DFT results

With r2SCAN, we obtain for orthorhombic SrCaCo$_2$N$_2$ [Pmmm] a net magnetic moment of 0.00 μB/formula unit.
Calculations on Tl2TiO2F2 [I4/mmm] with HSE06 yield a net magnetic moment of 0.00 μB/formula unit.
With r2SCAN, we obtain for rhombohedral V$_3$Os$_5$Si [R$\bar{3}$] a net magnetic moment of 0.00 μB/formula unit.
Calculations on NiOCl [Pmmn] with r2SCAN+U+rVV10 yield a net magnetic moment of 1.00 μB/formula unit.
With r2SCAN+D4, we obtain for PCl3·H2O [P21] a net magnetic moment of 0.00 μB/formula unit.
Calculations on MnCrF5 [C2/c] with vdW-DF-C09 yield a net magnetic moment of 8.00 μB/formula unit.
Calculations on Li3BeF5 [P21] with r2SCAN yield a net magnetic moment of 0.00 μB/formula unit.
Calculations on monoclinic Rb$_2$VF$_2$Cl$_4$ [C2/m] with r2SCAN (remark: other calculations of this phase find no net moment) yield a net magnetic moment of 1.00 μB/formula unit.